Within r²SCAN, Rb2TeO4 (space group C2/m) is found to have a Rb 4p PDOS per atom integrated over occupied states of 6.0, an occupied Rb 4p band center relative to the valence band maximum of -8.26 eV, a Te 5s PDOS per atom integrated over occupied states of 0.7, an occupied Te 5s band center relative to the valence band maximum of -7.53 eV, a Te 5p PDOS per atom integrated over occupied states of 1.4 and an occupied Te 5p band center relative to the valence band maximum of -3.56 eV.